With r2SCAN+rVV10, we obtain for CaAg2BiSb (P4/nmm, No. 129) a volume of 26 Å³ per atom.
With r2SCAN meta-GGA, we obtain for CaIrSi (Pnma, No. 62) a volume of 18 Å³ per atom.
Calculations on V2Zn2Ga (Cmcm, No. 63) with r2SCAN meta-GGA yield an electrons per atom (filled shells, V 3d) of 4.0, a band centre from the Fermi level (filled shells, V 3d) of -1.38 eV, an electrons per atom (filled shells, Zn 3d) of 10, a band centre from the Fermi level (filled shells, Zn 3d) of -7.93 eV, an electrons per atom (filled shells, Ga 4s) of 1.3 and a band centre from the Fermi level (filled shells, Ga 4s) of -7.06 eV.
With OFR2, we obtain for TiRuIrSn (I-4m2, No. 119) a formation energy of -0.6 eV per atom.
With r2SCAN meta-GGA, we obtain for Na2Ba2UO2S4 (P-1, No. 2) a bulk over shear modulus of 1.94, a longitudinal sound speed of 3.96 km/s, a transverse sound speed of 2.19 km/s, a mean sound speed of 2.44 km/s, a Debye temperature of 254 K and a minimum lattice thermal conductivity of 0.57 W/(m K).
With r2SCAN meta-GGA, we obtain for CoNi3 (Pmm2, No. 25) a volume of 11 Å³ per atom.
Calculations on La2ScCrS6 (P21/c) with r2SCAN and PBEsol+U yield a highest polar longitudinal frequency of 376 cm-1.
With r2SCAN with spin–orbit coupling, we obtain for LiScS2 (R-3m, No. 166) a undoped Seebeck coefficient (a, 900 K) of -226 μV/K and a undoped Seebeck coefficient (c, 900 K) of -177 μV/K.
Calculations on Ba2Pt3AuSb4 (P-4m2, No. 115) with r2SCAN+rVV10 yield an absorption of a small sphere in water (400 to 700 nm) of 22 μm²/μm³ and an absorption of a small sphere in water (700 to 1350 nm) of 7.8 μm²/μm³.
Calculations on MgNiO2 (P4/mmm, No. 123) with r2SCAN+U yield a rms displacement at 298 K (Mg, c) of 0.064 Å, a rms displacement at 298 K (Mg, perpendicular to c) of 0.063 Å, a rms displacement at 298 K (Ni, c) of 0.057 Å, a rms displacement at 298 K (Ni, perpendicular to c) of 0.058 Å, a rms displacement at 298 K (O, c) of 0.064 Å and a rms displacement at 298 K (O, perpendicular to c) of 0.064 Å.
Calculations on the (010) surface plane of InGa2P2Sb (Cm, No. 8) (film thickness 8.2 Å) with r2SCAN meta-GGA yield a calculated smallest direct gap of 1.410 eV.
With r2SCAN meta-GGA, we obtain for Ca4TiN4 (P-1, No. 2) (300 K) a median free path (heat carriers) of 26 nm, a median speed (heat carriers) of 3.8 km/s and a median lifetime (heat carriers) of 6.4 ps.